tetragonal LaY$_{2}$Al$_{2}$ [P4/mbm] was studied in DFT-r2SCAN, where its elastic tensor component C$_{11}$ equals 97.9 GPa, its elastic tensor component C$_{12}$ equals 39.0 GPa, its elastic tensor component C$_{13}$ equals 34.8 GPa, its elastic tensor component C$_{33}$ equals 73.5 GPa, its elastic tensor component C$_{44}$ equals 42.5 GPa and its elastic tensor component C$_{66}$ equals 37.5 GPa. triclinic C$_{26}$H$_{36}$N$_{2}$O$_{4}$ [P$\bar{1}$] was studied in r²SCAN+rVV10, where its elastic tensor component C$_{11}$ equals 38.4 GPa, its elastic tensor component C$_{12}$ equals 9.5 GPa, its elastic tensor component C$_{13}$ equals 3.5 GPa, its elastic tensor component C$_{22}$ equals 26.4 GPa, its elastic tensor component C$_{23}$ equals 12.2 GPa and its elastic tensor component C$_{33}$ equals 16.0 GPa. tetragonal Hf$_{3}$Co$_{2}$Au [P4/mmm] was studied in DFT-r2SCAN, where its elastic tensor component C$_{11}$ equals 211 GPa, its elastic tensor component C$_{12}$ equals 108 GPa, its elastic tensor component C$_{13}$ equals 129 GPa, its elastic tensor component C$_{33}$ equals 212 GPa, its elastic tensor component C$_{44}$ equals 74.9 GPa and its elastic tensor component C$_{66}$ equals 63.0 GPa. Within DFT-r2SCAN, hexagonal HfRhAl [P$\bar{6}$2m] is found to have an elastic tensor component C$_{11}$ of 240 GPa, an elastic tensor component C$_{12}$ of 124 GPa, an elastic tensor component C$_{13}$ of 153 GPa, an elastic tensor component C$_{33}$ of 176 GPa and an elastic tensor component C$_{44}$ of 86.3 GPa. tetragonal FrLiS [P4/nmm] was studied in r²SCAN+rVV10, where its elastic tensor component C$_{11}$ equals 48.6 GPa, its elastic tensor component C$_{12}$ equals 14.3 GPa, its elastic tensor component C$_{13}$ equals 19.1 GPa, its elastic tensor component C$_{33}$ equals 25.8 GPa, its elastic tensor component C$_{44}$ equals 18.8 GPa and its elastic tensor component C$_{66}$ equals 27.7 GPa. Within DFT-r2SCAN, monoclinic Ti$_{8}$Mo$_{2}$Ir [C2/m] is found to have an elastic tensor component C$_{46}$ of -2.1 GPa. Within DFT-r2SCAN, trigonal ScRh$_{3}$Zn$_{2}$ [P$\bar{3}$m1] is found to have an elastic tensor component C$_{11}$ of 285 GPa, an elastic tensor component C$_{12}$ of 128 GPa, an elastic tensor component C$_{13}$ of 115 GPa, an elastic tensor component C$_{33}$ of 301 GPa, an elastic tensor component C$_{44}$ of 65.0 GPa and an elastic tensor component C$_{14}$ of 15.6 GPa. tetragonal La$_{4}$Zn$_{2}$O [I4/mmm] was studied in DFT-r2SCAN, where its elastic tensor component C$_{11}$ equals 104 GPa, its elastic tensor component C$_{12}$ equals 26.7 GPa, its elastic tensor component C$_{13}$ equals 41.7 GPa, its elastic tensor component C$_{33}$ equals 92.0 GPa, its elastic tensor component C$_{44}$ equals 13.9 GPa and its elastic tensor component C$_{66}$ equals 29.7 GPa. Within DFT-r2SCAN, rhombohedral Mg$_{6}$Al$_{7}$ [R$\bar{3}$m] is found to have an elastic tensor component C$_{11}$ of 107 GPa, an elastic tensor component C$_{12}$ of 50.3 GPa, an elastic tensor component C$_{13}$ of 33.2 GPa, an elastic tensor component C$_{33}$ of 106 GPa, an elastic tensor component C$_{44}$ of 19.1 GPa and an elastic tensor component C$_{14}$ of -2.2 GPa. Within DFT-r2SCAN, Sc4Hf3NbN8 [R-3m] is found to have an elastic tensor component C$_{11}$ of 491 GPa, an elastic tensor component C$_{12}$ of 121 GPa, an elastic tensor component C$_{13}$ of 135 GPa, an elastic tensor component C$_{33}$ of 477 GPa, an elastic tensor component C$_{44}$ of 191 GPa and an elastic tensor component C$_{14}$ of -15.8 GPa. orthorhombic Y$_{2}$PdSi$_{3}$ [Fmmm] was studied in DFT-r2SCAN, where its elastic tensor component C$_{44}$ equals 79.1 GPa, its elastic tensor component C$_{55}$ equals 60.8 GPa and its elastic tensor component C$_{66}$ equals 59.3 GPa. monoclinic Y$_{3}$Se$_{4}$ [C2/m] was studied in r²SCAN+rVV10, where its elastic tensor component C$_{46}$ equals -7.7 GPa. Within DFT-r2SCAN, orthorhombic Mg$_{3}$CdO$_{4}$ [Pmn2$_{1}$] is found to have an elastic tensor component C$_{44}$ of 44.7 GPa, an elastic tensor component C$_{55}$ of 45.6 GPa and an elastic tensor component C$_{66}$ of 39.8 GPa. Within DFT-r2SCAN, hexagonal MnFe$_{6}$P$_{4}$ [P$\bar{6}$m2] is found to have an elastic tensor component C$_{11}$ of 244 GPa, an elastic tensor component C$_{12}$ of 128 GPa, an elastic tensor component C$_{13}$ of 98.5 GPa, an elastic tensor component C$_{33}$ of 178 GPa and an elastic tensor component C$_{44}$ of 114 GPa. Within DFT-r2SCAN, orthorhombic ThV$_{2}$O$_{6}$(SeO$_{3}$) [Pbcm] is found to have an elastic tensor component C$_{44}$ of 44.0 GPa, an elastic tensor component C$_{55}$ of 38.4 GPa and an elastic tensor component C$_{66}$ of 17.9 GPa. Within DFT-r2SCAN, TaNbIr2Ge2 [Pm] is found to have an elastic tensor component C$_{46}$ of 0.0 GPa. Within DFT-r2SCAN, Er2Fe3Si5 [P4/mnc] is found to have an elastic tensor component C$_{11}$ of 320 GPa, an elastic tensor component C$_{12}$ of 57.8 GPa, an elastic tensor component C$_{13}$ of 73.8 GPa, an elastic tensor component C$_{33}$ of 222 GPa, an elastic tensor component C$_{44}$ of 111 GPa and an elastic tensor component C$_{66}$ of 110 GPa. Within DFT-r2SCAN, Sr8Sn2Si [C2/m] is found to have an elastic tensor component C$_{44}$ of 21.2 GPa, an elastic tensor component C$_{55}$ of 9.2 GPa, an elastic tensor component C$_{66}$ of 21.0 GPa, an elastic tensor component C$_{15}$ of -4.3 GPa, an elastic tensor component C$_{25}$ of 0.9 GPa and an elastic tensor component C$_{35}$ of -2.2 GPa. Within DFT-r2SCAN, Y5Co2B6 [R-3m] is found to have an elastic tensor component C$_{11}$ of 261 GPa, an elastic tensor component C$_{12}$ of 40.7 GPa, an elastic tensor component C$_{13}$ of 52.0 GPa, an elastic tensor component C$_{33}$ of 148 GPa, an elastic tensor component C$_{44}$ of 59.4 GPa and an elastic tensor component C$_{14}$ of 0.6 GPa. Within DFT-r2SCAN, orthorhombic ZrAl$_{5}$ [Cmmm] (remark: elastically unstable) is found to have an elastic tensor component C$_{44}$ of 23.6 GPa, an elastic tensor component C$_{55}$ of 76.2 GPa and an elastic tensor component C$_{66}$ of -8.5 GPa. tetragonal Pt$_{7}$InBi$_{2}$P$_{2}$ [I4/mmm] was studied in DFT-r2SCAN, where its elastic tensor component C$_{11}$ equals 218 GPa, its elastic tensor component C$_{12}$ equals 145 GPa, its elastic tensor component C$_{13}$ equals 98.0 GPa, its elastic tensor component C$_{33}$ equals 237 GPa, its elastic tensor component C$_{44}$ equals 39.3 GPa and its elastic tensor component C$_{66}$ equals 98.6 GPa. Within r²SCAN+rVV10, triclinic C$_{22}$H$_{30}$N$_{4}$O$_{6}$ [P$\bar{1}$] is found to have an elastic tensor component C$_{45}$ of -0.9 GPa, an elastic tensor component C$_{46}$ of -3.0 GPa and an elastic tensor component C$_{56}$ of 1.8 GPa. monoclinic Cs$_{4}$Cu$_{3}$F$_{10}$ [C2] was studied in r²SCAN and HSE06, where its elastic tensor component C$_{44}$ equals 13.2 GPa, its elastic tensor component C$_{55}$ equals 18.1 GPa, its elastic tensor component C$_{66}$ equals 12.1 GPa, its elastic tensor component C$_{15}$ equals 0.7 GPa, its elastic tensor component C$_{25}$ equals 2.5 GPa and its elastic tensor component C$_{35}$ equals 7.5 GPa. monoclinic Tm$_{2}$MoO$_{6}$ [C2/c] was studied in DFT-r2SCAN, where its elastic tensor component C$_{11}$ equals 227 GPa, its elastic tensor component C$_{12}$ equals 80.2 GPa, its elastic tensor component C$_{13}$ equals 103 GPa, its elastic tensor component C$_{22}$ equals 232 GPa, its elastic tensor component C$_{23}$ equals 84.1 GPa and its elastic tensor component C$_{33}$ equals 273 GPa. monoclinic BaCo$_{2}$Si$_{2}$O$_{7}$ [C2/c] was studied in r²SCAN+U, where its elastic tensor component C$_{11}$ equals 83.7 GPa, its elastic tensor component C$_{12}$ equals 33.5 GPa, its elastic tensor component C$_{13}$ equals 51.4 GPa, its elastic tensor component C$_{22}$ equals 115 GPa, its elastic tensor component C$_{23}$ equals 56.0 GPa and its elastic tensor component C$_{33}$ equals 134 GPa. monoclinic Pd$_{2}$Cu$_{2}$Zn$_{3}$ [C2/m] was studied in DFT-r2SCAN, where its elastic tensor component C$_{44}$ equals 58.0 GPa, its elastic tensor component C$_{55}$ equals 36.6 GPa, its elastic tensor component C$_{66}$ equals 80.8 GPa, its elastic tensor component C$_{15}$ equals -43.7 GPa, its elastic tensor component C$_{25}$ equals 22.2 GPa and its elastic tensor component C$_{35}$ equals 16.8 GPa. Within DFT-r2SCAN, YTiRuSi2 [I-4m2] is found to have an elastic tensor component C$_{11}$ of 198 GPa, an elastic tensor component C$_{12}$ of 131 GPa, an elastic tensor component C$_{13}$ of 95.5 GPa, an elastic tensor component C$_{33}$ of 267 GPa, an elastic tensor component C$_{44}$ of 70.3 GPa and an elastic tensor component C$_{66}$ of 60.7 GPa. CuSnF6 [P-1] was studied in DFT-r2SCAN, where its elastic tensor component C$_{24}$ equals -11.4 GPa, its elastic tensor component C$_{25}$ equals 1.1 GPa, its elastic tensor component C$_{26}$ equals -4.8 GPa, its elastic tensor component C$_{34}$ equals 13.7 GPa, its elastic tensor component C$_{35}$ equals -5.7 GPa and its elastic tensor component C$_{36}$ equals -5.0 GPa. Sr2AuP [P21/m] was studied in r²SCAN+rVV10, where its elastic tensor component C$_{11}$ equals 83.2 GPa, its elastic tensor component C$_{12}$ equals 29.7 GPa, its elastic tensor component C$_{13}$ equals 27.3 GPa, its elastic tensor component C$_{22}$ equals 71.9 GPa, its elastic tensor component C$_{23}$ equals 41.8 GPa and its elastic tensor component C$_{33}$ equals 82.9 GPa. Within DFT-r2SCAN, monoclinic Y$_{2}$Fe$_{2}$Si$_{2}$B [C2/m] is found to have an elastic tensor component C$_{11}$ of 172 GPa, an elastic tensor component C$_{12}$ of 60.5 GPa, an elastic tensor component C$_{13}$ of 53.5 GPa, an elastic tensor component C$_{22}$ of 250 GPa, an elastic tensor component C$_{23}$ of 32.4 GPa and an elastic tensor component C$_{33}$ of 203 GPa. orthorhombic LiFeP$_{3}$O$_{9}$ [P2$_{1}$2$_{1}$2$_{1}$] was studied in r²SCAN+U, where its elastic tensor component C$_{44}$ equals 24.1 GPa, its elastic tensor component C$_{55}$ equals 40.9 GPa and its elastic tensor component C$_{66}$ equals 52.8 GPa. Within r²SCAN+rVV10, monoclinic C$_{13}$H$_{14}$Cl$_{2}$N$_{2}$Pb [P2$_{1}$/m] is found to have an elastic tensor component C$_{11}$ of 22.0 GPa, an elastic tensor component C$_{12}$ of 8.4 GPa, an elastic tensor component C$_{13}$ of 9.1 GPa, an elastic tensor component C$_{22}$ of 46.6 GPa, an elastic tensor component C$_{23}$ of 7.3 GPa and an elastic tensor component C$_{33}$ of 25.3 GPa.